DFT results

* rocksalt SrS: GGA-PBEsol isotropic Poisson ratio (VRH) 0.233, polycrystalline longitudinal sound velocity 5.168 km s⁻¹, transverse wave speed cT in a polycrystalline solid 3.049 km s⁻¹, Debye temperature from elastic constants 336.6 K
* perovskite KMgF3: GGA-PBEsol isotropic Poisson ratio (VRH) 0.236, polycrystalline longitudinal sound velocity 6.624 km s⁻¹, transverse wave speed cT in a polycrystalline solid 3.895 km s⁻¹, Debye temperature from elastic constants 551.6 K [experiment: Poisson's ratio = 0.234 (cubic perovskite, 298 K, Hill average of single-crystal elastic constants, ultrasonic pulse), longitudinal speed of sound = 6.669 km/s (cubic perovskite, 293 K, Hill average of single-crystal elastic constants, ultrasonic pulse), transverse speed of sound = 3.938 km/s (perovskite, single crystal, 298 K, Hill average of single-crystal constants, ultrasonic pulse), Debye temperature = 557 K (perovskite, single crystal, 298 K, from elastic constants, from Hill average velocities, ultrasonic pulse)]